First-principles data

Task: estimate the AM05 result for chalcopyrite ZnSiP2 (I-42d) (-2% uniaxial strain along [110]).
Answer: volume per atom 19 A^3/atom

Q: What does DFT (r2SCAN) give for a small hole polaron in RbH₂I₃O₉ (P1)?
A: The energy gain upon self-trapping is 0.75 eV, the energy level above the valence band maximum is 2.22 eV and the lattice distortion energy is 1.47 eV.

Task: estimate the r²SCAN+rVV10 result for C₁₄H₂₀N₂NaO₂P (Cc).
Answer: E above hull 213 meV atom⁻¹, E_coh per atom 4.57 eV per atom and theoretical density 1.32 g/cm³

Q: What does r²SCAN+rVV10 give for the SrZn₂P₂ (0001) (P3̄m1)/K₂Pt (111) (Fm3̄m) interface?
A: The work of separation W_sep is 0.58 J/m², the closest atomic contact across the interface is 2.58 Å and the interfacial dipole shift is 2.48 eV.

Q: What does DFT (r2SCAN) give for AlGaHg₂ (C2/m) (using the Zn₂GaAl cell parameters)?
A: The lowest zone-center optical phonon frequency (negative if imaginary) is 57.24 cm-1.

Q: What does r²SCAN shifted to the HSE06 gap give for CoBaOS (Cmcm)?
A: The index of refraction along a at a wavelength of 589 nm is 2.40, the b-axis refractive index at 589 nm is 2.30 and the refractive index for 589 nm light polarised parallel to the c-axis is 2.27.

Task: estimate the DFT (r2SCAN) result for the (010) surface of SrMg9Ga3 (C2/m) (ending in SrMgGa over 2 Mg).
Answer: electron work function 3.0 eV

Q: What does r²SCAN+rVV10 give for Bi₂La₃Se (Immm)?
A: The imaginary part of the interband dielectric function at 0.5 eV is 4.4, the imaginary part of the interband dielectric function at 0.75 eV is 1.1, the imaginary part of the interband dielectric function at 1 eV is 0.63, the imaginary part of the interband dielectric function at 1.25 eV is 1.5, the imaginary part of the interband dielectric function at 1.5 eV is 4.7 and the imaginary part of the interband dielectric function at 2 eV is 8.3.

Task: estimate the DFT (r2SCAN) result for Zn₃Pd₂Nb (P4/mmm).
Answer: real dielectric function ε1(633 nm) -8.8 and Im(ε) at 633 nm 18

Q: What does r²SCAN+U give for the (110) surface plane of barium nickel fluoride (Cmc2₁) (outermost layer F, subsurface Ba)?
A: The surface energy γ is 0.7 J/m².

Task: estimate the vdW-DF2 result for Ni₂PdHfGe₂ (P4mm) ((001) biaxial strain, ε∥ = +3%, ε⊥ = 0).
Answer: DOS within ~0.2 eV of EF 0.992 states/eV per atom

Q: What does SevenNet-l3i5 (machine-learned potential) give for CdPbCaO₂Cl₂ (Cm)?
A: The G_VRH is 13.91 GPa, the E_Hill is 36.77 GPa, the ν (Hill average) is 0.322, the polycrystalline longitudinal sound velocity is 3.241 km s⁻¹, the shear sound speed (polycrystalline) is 1.660 km s⁻¹ and the Debye temperature from elastic constants is 198.3 K.